First-principles data

| Compound | Symmetry | Functional | Result |
|---|---|---|---|
| rock-salt InN | Fm-3m | PBEsol | unit cell volume 100.8 Å³; number of formula units Z 4; volume per atom 12.59 Å³ |
| rutile TiO2 | - | rigid-ion Morse (force field) | cell volume V (6 atoms) 62.80 Å³ |
| AlBN2 | P-6m2 | r2SCAN+D3(BJ) | volume of the conventional unit cell 49.02 Å³; number of formula units Z 1 |
| trigonal WV3Se6Te2 | P3m1 | rev-vdW-DF2 | cell volume 257.3 Å³; number of atoms in the cell 12; volume per atom 21.44 Å³ |
| tetragonal AgSc4AlSe8 (silver scandium aluminum selenide) | P-42m | HSE06 | volume of the conventional unit cell 412.3 Å³; number of formula units Z 1 |
| Mg3Pd5Cu | I4mm | r²SCAN | volume of the conventional unit cell 268.7 Å³; number of atoms in the cell 18 |
| trigonal W5TiN6 (tungsten titanium nitride) | P3m1 | MACE-MPA-0 (machine-learned potential) | unit cell volume 142.1 Å³; number of atoms in the cell 12 |
| hexagonal intermetallic CaCuAl | P-62m | r²SCAN | unit-cell volume (9 atoms) 177.9 Å³ |
| Fe3CoPt4 | P4/mmm | EAM (force field) | unit cell volume 102.8 Å³; number of formula units Z 1; volume per atom 12.85 Å³ |
| L12 TiPd3 | - | PBEsol | volume of the unit cell (4 atoms) 57.84 Å³ |
| zincblende CdTe | - | PBEsol | unit cell volume 274.8 Å³; number of formula units Z 4 |
| tetragonal intermetallic MoIr3Al2 | P4/mmm | PET-OMAD-S (machine-learned potential) | unit-cell volume (6 atoms) 82.64 Å³; volume per atom 13.77 Å³ |
| cubic PbTiO3 | - | PBEsol | unit cell volume (5 atoms) 59.98 Å³; volume per atom 12.00 Å³ |
| monoclinic intermetallic Ca2CdAuZn4 | Pm | r²SCAN | unit cell volume 160.7 Å³; number of formula units Z 1 |
| layered rocksalt NaInO2 | - | LDA | volume of the unit cell (hexagonal axes) 143.5 Å³; number of atoms in the cell 12 |
| triclinic Sr4Zr3TiO12 (strontium zirconium titanium oxide) | P-1 | HSE06 | cell volume V (20 atoms) 266.0 Å³ |
| La2NiGe3 | Pmm2 | r2SCAN+rVV10 | unit cell volume (6 atoms) 132.1 Å³; volume per atom 22.02 Å³ |
| tetragonal intermetallic ZrZn | P4/mmm | PET-OMAD-S (machine-learned potential) | unit cell volume 35.65 Å³; number of atoms in the cell 2 |
| AuAlO2 | R-3m | revPBE+D3(BJ) | conventional cell volume (hexagonal axes) 130.4 Å³; number of formula units Z 3 |
| trigonal CsScMnBr6 (cesium scandium manganese bromide) | P312 | CHGNet 0.3.0 (machine-learned potential) | cell volume V 349.4 Å³; number of atoms in the cell 9 |
| orthorhombic intermetallic La5Sn4 | Cmce | r²SCAN | cell volume V 1220 Å³; number of formula units Z 4 |
| orthorhombic BaY2SnSe6 (barium yttrium tin selenide) | Pmn2_1 | r²SCAN | conventional cell volume (Z = 2) 538.0 Å³ |
| hexagonal TiCl3 (titanium chloride) | P-62c | r2SCAN+rVV10 | unit cell volume (16 atoms) 358.9 Å³ |
| orthorhombic RhGaS (rhodium gallium sulfide) | Pmn2_1 | rVV10 | volume of the conventional unit cell 102.8 Å³; number of formula units Z 2 |